When a N_{i} center in melt-quenched amorphous Al–Hf–O (25 at.% Al, 12.5 at.% Hf and 62.5 at.% O) is calculated with HSE06 (remark: this method failed its lab check; a learned potential made the glass), the standard deviation over sites of the transition level above valence band (+1/0) is 0.32 eV, the standard deviation over sites of the transition level above valence band (0/-1) is 0.46 eV, the standard deviation over sites of the transition level above valence band (-1/-2) is 0.35 eV, the standard deviation over sites of the transition level above valence band (-2/-3) is 0.26 eV, the standard deviation over sites of the transition level above valence band (+1/-1) is 0.35 eV and the standard deviation over sites of the transition level above valence band (-1/-3) is 0.24 eV.